| Compound | Symmetry | Theory | Remark | Electrical conductivity per relaxation time σ/τ of the undoped material at 300 K [×10¹⁸ per Ω m s] | Electrical conductivity per relaxation time σ/τ of the undoped material at 600 K [×10¹⁸ per Ω m s] | Electrical conductivity per relaxation time σ/τ of the undoped material at 900 K [×10¹⁸ per Ω m s] |
|---|---|---|---|---|---|---|
| IrGeP | Pmn21 | r2SCAN + spin-orbit coupling | The undoped crystal's own electrons and holes change the coefficient by 10 μV/K or more up to 10¹⁸ per cm³ at 300 K, up to 10¹⁹ at 600 K and up to 10²⁰ at 900 K, and the second set's often at heavier doping and lower temperature too. Those values hang on the gap, and on giving electrons and holes the same relaxation time. r2SCAN usually makes a gap too narrow. HSE06 gives these bands a gap of 0.45 eV | 0.088 | 1.1 | 4.2 |